Computed values

At the r²SCAN+rVV10 level, BS3SeV (space group C2/m) shows a formation energy of -0.7 eV/atom.
At the r2SCAN level, GeHfPd5 (space group P4/mmm) shows a formation energy of -0.7 eV/atom.